BeMg3Te4 (Cm) (-1.5% [010] uniaxial strain, lateral dimensions fixed) was studied in DFT (r2SCAN), where its lowest ω_opt(Γ) (< 0 if imaginary) equals 41.75 cm⁻¹, its mean electronic dielectric constant ε∞ equals 5.456 and its long-wavelength index of refraction (isotropic average) equals 2.336.

SiTe2 (Ibam) (pressurized to 6 GPa) was studied in DFT (LDA), where its lowest ω_opt(Γ) (< 0 if imaginary) equals 39.17 cm⁻¹.

Within hybrid DFT (HSE06), Rb3CuI2 (Immm) ((001) in-plane biaxial strain of +1.5%, no out-of-plane cell relaxation) is found to have a lowest ω_opt(Γ) (< 0 if imaginary) of 36.74 cm⁻¹.

Si3Ge7 (R3m) (+1% biaxial strain in the (0001) plane) was studied in DFT (PBEsol), where its lowest ω_opt(Γ) (< 0 if imaginary) equals 47.74 cm⁻¹.

Within SevenNet-0+D3(BJ) (machine-learned potential), In2Ga2S3Se (R3m) (+2% (0001) biaxial strain) is found to have a lowest ω_opt(Γ) (< 0 if imaginary) of 19.91 cm⁻¹.

Within HSEsol+SOC, SrPt3Tl2 (P6/mmm) is found to have a lowest ω_opt(Γ) (< 0 if imaginary) of -52.95 cm⁻¹.

MgBi2Te4 (R-3m) was studied in DFT (LDA), where its lowest ω_opt(Γ) (< 0 if imaginary) equals 34.66 cm⁻¹.

Ca2Cu4SeS3 (Cm) was studied in SevenNet-l3i5+D3(BJ) (machine-learned potential), where its lowest ω_opt(Γ) (< 0 if imaginary) equals 55.84 cm⁻¹.